Simulation summary

| Formula | Space group | Theory | Largest atomic moment [μB] | Magnetisation [T] | Size of the spin polarisation at Fermi level [%] | Lead of parallel spins over the best other order [meV per magnetic atom] |
|---|---|---|---|---|---|---|
| YbMnSi | Pnma, #62 | DFT-r2SCAN | 3.73 | 0.00 | 0.0 | -170 |